- HfSi8Ti3W3Zr [Pmm2]: DFT-PBE cell volume V 251.5 Å³, number of formula units Z 1, volume per atom 15.72 Å³
- MoTiV4 [Cmmm]: DFT-PBEsol unit cell volume 166.0 Å³, number of atoms in the cell 12, volume per atom 13.84 Å³
- Lu2O7Pb2 [Fd-3m]: DFT-PBEsol conventional cell volume (88 atoms) 1156 Å³, volume per atom 13.14 Å³
- C6CsCu3K2 [C2/m]: DFT-r2SCAN unit-cell volume (Z = 2) 589.8 Å³
- Ni2PdPtSi4 [Pm]: DFT-PBE unit cell volume (Z = 1) 109.6 Å³
- RuTeTh [P4/nmm]: r2SCAN+rVV10 volume of the conventional unit cell 159.0 Å³, number of atoms in the cell 6, volume per atom 26.50 Å³
- As2PbRb2 [Ibam]: PET-OMat-S (machine-learned potential) unit cell volume (20 atoms) 799.6 Å³, volume per atom 39.98 Å³
- Cl3CrTl [Pnma]: r2SCAN+U+rVV10 unit cell volume (Z = 4) 486.6 Å³
- Li4RuRhSi3 [Imm2]: DFT-r2SCAN unit cell volume 285.3 Å³, number of formula units Z 2
- FeO6RuSr2 [R-3]: r2SCAN+U volume of the unit cell (hexagonal axes, 30 atoms) 362.4 Å³
- Ca6S5 [C2/m]: PET-OMAD-S (machine-learned potential) cell volume V (Z = 2) 526.7 Å³
- AlAs2Ga2InSb2 [Pm]: DFT (LDA) unit cell volume 210.7 Å³, number of formula units Z 1
- LiLa3Ag4 [Im-3m]: PET-OMAD-S (machine-learned potential) unit cell volume 399.9 Å³, number of formula units Z 2, volume per atom 24.99 Å³
- CrNa6S4 [P63mc]: DFT-r2SCAN cell volume V (Z = 2) 476.7 Å³
- Au2GaGe2 [Cmc21]: SevenNet-l3i5 (machine-learned potential) unit cell volume 428.9 Å³, number of formula units Z 4, volume per atom 21.44 Å³
- BiO3Sc [R3c]: PET-MAD-S 1.6 (machine-learned potential) unit cell volume (hexagonal axes, 30 atoms) 410.0 Å³